Compound	Space group	Method	Result
Sc2PdGe	Fm-3m	DFT-r2SCAN	interband contribution to ε$_2$ at 3 eV 11; interband contribution to ε$_2$ at 5 eV 15
Zr$_2$CuAu	Pmma	DFT-r2SCAN	optical dielectric constant (real part, 633 nm) 11; absorptive part ε$_2$ of the complex permittivity for 633 nm light 23
Ca$_{28}$Ga$_{11}$	Imm2	DFT-r2SCAN	density ρ 2.62 g/cm3
PdNi$_2$InSb	P3m1	vdW-DF-cx	atomic volume 16.4 Å^3/atom